| Formula | Space group | Functional | Remark | Result |
|---|---|---|---|---|
| GaNiIrBa | R3m | HSE06 hybrid DFT | - | volume of the unit cell (hexagonal axes, Z = 3) 268.5 Å³ |
| LaPtGaN | P4/nmm | optB88-vdW | - | volume of the unit cell (8 atoms) 144.9 Å³ |
| TiPb3O5 | I4/mcm | DFT (PBEsol) | - | volume of the unit cell (36 atoms) 550.6 Å³ |
| InZnPd2 | Fm-3m | r2SCAN meta-GGA | - | volume of the unit cell 252.1 Å³; number of atoms in the cell 16; volume per atom 15.75 Å³ |
| MnBaH2Cl8 | C2/m | r²SCAN+U+rVV10 | - | volume of the unit cell (24 atoms) 559.2 Å³ |
| ZnAlGa2Sc12 | Imm2 | PET-OMAD-S (machine-learned potential) | - | volume of the unit cell 654.8 Å³; number of formula units Z 2; volume per atom 20.46 Å³ |
| Hg2Zr2Hf2C3 | P-3m1 | DFT (PBEsol) | - | volume of the unit cell (9 atoms) 139.9 Å³ |
| MgCa12Ba3 | P4/mmm | r2SCAN meta-GGA | - | volume of the unit cell 724.8 Å³; number of atoms in the cell 16; volume per atom 45.30 Å³ |
| Ru3Ir2Ni2 | R-3m | DFT (PBEsol) | - | volume of the unit cell (hexagonal axes) 270.4 Å³; number of atoms in the cell 21 |
| phase III sodium sulphate | - | r2SCAN meta-GGA | - | volume of the unit cell (28 atoms) 344.7 Å³ |
| In5NAsP2Sb | Pm | DFT (PBEsol) | - | volume of the unit cell 509.0 Å³; number of atoms in the cell 20 |
| InRhNbLi | F-43m | r²SCAN+rVV10 | - | volume of the unit cell 249.1 Å³; number of atoms in the cell 16 |
| β-magnesium silicide | - | r2SCAN meta-GGA | - | volume of the unit cell (12 atoms) 254.6 Å³ |
| TiPbF6 | Fm-3m | HSE06 hybrid DFT | - | volume of the unit cell 651.2 Å³; number of formula units Z 4 |
| AgPd3Sc2 | P4mm | DFT (PBEsol) | - | volume of the unit cell 100.7 Å³; number of atoms in the cell 6 |
| Rb2P2S6 | Immm | r²SCAN+rVV10 | - | volume of the unit cell (Z = 2) 533.0 Å³ |
| V3Ru3Si2 | R3m | r2SCAN meta-GGA | - | volume of the unit cell (hexagonal axes, Z = 3) 307.2 Å³ |
| RuNi23Co8 | P4/mmm | r2SCAN meta-GGA | - | volume of the unit cell 344.0 Å³; number of atoms in the cell 32 |
| B5AlP4As2 | Cm | MACE-MPA-0 (machine-learned potential) | - | volume of the unit cell (Z = 2) 324.9 Å³ |
| Zn2Pt3Mo | P4/mmm | r²SCAN-L | - | volume of the unit cell (Z = 1) 89.11 Å³; volume per atom 14.85 Å³ |
| BAl3P3As | Pm | DFT-LDA | - | volume of the unit cell (8 atoms) 145.5 Å³ |
| Ga2In2PSb3 | Cm | r2SCAN meta-GGA | - | volume of the unit cell 471.6 Å³; number of atoms in the cell 16 |
| ferric arsenate | I4_1md | r2SCAN meta-GGA | doubtful: the cell isn't fully relaxed | volume of the unit cell (Z = 4) 231.1 Å³ |
| Eu3BaO4 | Pm-3m | DFT (PBE) | - | volume of the unit cell 141.6 Å³; number of atoms in the cell 8 |
| MoVFeO7 | P-1 | r²SCAN+U | - | volume of the unit cell 287.8 Å³; number of formula units Z 2 |
| Ni2TlS2 | I4/mmm | DFT (PBEsol) | - | volume of the unit cell (Z = 2) 173.3 Å³ |
| Rb2Zn2O3 | C2/m | r2SCAN meta-GGA | - | volume of the unit cell (Z = 2) 229.9 Å³ |
| Al2PAs | R3m | GFN1-xTB (tight binding) | - | volume of the unit cell (hexagonal axes) 257.3 Å³; number of atoms in the cell 12; volume per atom 21.44 Å³ |
| Pt5Pd | C2/m | BEEF-vdW | - | volume of the unit cell 190.5 Å³; number of atoms in the cell 12 |
| Ir10CrV | Imm2 | r2SCAN meta-GGA | - | volume of the unit cell 334.3 Å³; number of atoms in the cell 24 |
| PbMgCs2S4 | I-42m | r2SCAN meta-GGA | - | volume of the unit cell 492.8 Å³; number of atoms in the cell 16 |
| C6H14N4O6Zn | P-1 | r²SCAN+rVV10 | - | volume of the unit cell 543.1 Å³; number of formula units Z 2 |